According to r2SCAN+U, Sr2TaMoO6 (space group Fm-3m) has a zz component of the Sr electric-field-gradient tensor in its principal axis system of -0.017 ×10²¹ V/m², an asymmetry parameter η of the Sr EFG tensor of 0.00, an absolute value of the nuclear quadrupole coupling constant of strontium of 0.126 MHz, a frequency of the uppermost Sr NQR line of 0.021 MHz, a zz component of the Ta electric-field-gradient tensor in its principal axis system of -0.28 ×10²¹ V/m² and an asymmetry parameter η of the Ta EFG tensor of 0.00.
According to r²SCAN, Ba3Mo2O9 (space group R-3c) has a zz component of the Ba electric-field-gradient tensor in its principal axis system of 2.92 ×10²¹ V/m², an asymmetry parameter η of the Ba EFG tensor of 0.97, an absolute value of the nuclear quadrupole coupling constant of barium of 16.7 MHz, a frequency of the uppermost Ba NQR line of 9.56 MHz, a zz component of the Mo electric-field-gradient tensor in its principal axis system of 8.76 ×10²¹ V/m² and an asymmetry parameter η of the Mo EFG tensor of 0.00.
According to r²SCAN, Ca5Mg (space group C2/m) has a zz component of the Mg electric-field-gradient tensor in its principal axis system of -0.31 ×10²¹ V/m², an asymmetry parameter η of the Mg EFG tensor of 0.14, an absolute value of the nuclear quadrupole coupling constant of magnesium of 1.50 MHz and a frequency of the uppermost Mg NQR line of 0.448 MHz.
According to r²SCAN, Gd5As2O10I (space group C2/m) has a zz component of the As electric-field-gradient tensor in its principal axis system of -24.9 ×10²¹ V/m², an asymmetry parameter η of the As EFG tensor of 0.24, an absolute value of the nuclear quadrupole coupling constant of arsenic of 187 MHz, a frequency of the uppermost As NQR line of 94.4 MHz, a zz component of the I electric-field-gradient tensor in its principal axis system of 15.3 ×10²¹ V/m² and an asymmetry parameter η of the I EFG tensor of 0.04.
At the r2SCAN+rVV10 level, Ba2InTeS5 (space group Cmc21) shows a zz component of the In electric-field-gradient tensor in its principal axis system of -3.19 ×10²¹ V/m², an asymmetry parameter η of the In EFG tensor of 0.16, an absolute value of the nuclear quadrupole coupling constant of indium of 59.6 MHz, a frequency of the uppermost In NQR line of 9.91 MHz, a zz component of the Te electric-field-gradient tensor in its principal axis system of -61.2 ×10²¹ V/m² and an asymmetry parameter η of the Te EFG tensor of 0.25.
At the r2SCAN+rVV10 level, Ac3AuSiS7 (space group P63) shows a zz component of the Ac electric-field-gradient tensor in its principal axis system of 17.2 ×10²¹ V/m², an asymmetry parameter η of the Ac EFG tensor of 0.98, a zz component of the Si electric-field-gradient tensor in its principal axis system of -0.80 ×10²¹ V/m² and an asymmetry parameter η of the Si EFG tensor of 0.00.
At the r²SCAN level, CaIr2P (space group I41/amd) shows a zz component of the Ca electric-field-gradient tensor in its principal axis system of -1.30 ×10²¹ V/m², an asymmetry parameter η of the Ca EFG tensor of 0.44, an absolute value of the nuclear quadrupole coupling constant of calcium of 1.28 MHz, a frequency of the uppermost Ca NQR line of 0.270 MHz, a zz component of the P electric-field-gradient tensor in its principal axis system of -4.98 ×10²¹ V/m² and an asymmetry parameter η of the P EFG tensor of 0.19.
At the r²SCAN level, huntite-type GdAl3(BO3)4 shows a zz component of the Gd electric-field-gradient tensor in its principal axis system of -9.78 ×10²¹ V/m², an asymmetry parameter η of the Gd EFG tensor of 0.00, an absolute value of the nuclear quadrupole coupling constant of gadolinium of 300 MHz, a frequency of the uppermost Gd NQR line of 150 MHz, a zz component of the Al electric-field-gradient tensor in its principal axis system of -0.32 ×10²¹ V/m² and an asymmetry parameter η of the Al EFG tensor of 0.93.